| crystal | symmetry | method | ε″ (interband, 0.5 eV) | ε″ (interband, 0.75 eV) | ε″ (interband, 1 eV) | ε″ (interband, 1.25 eV) | ε″ (interband, 1.5 eV) | ε″ (interband, 2 eV) |
|---|---|---|---|---|---|---|---|---|
| SrZn₃Al₂ | Cmcm | DFT (r2SCAN) | 44 | 46 | 43 | 37 | 47 | 36 |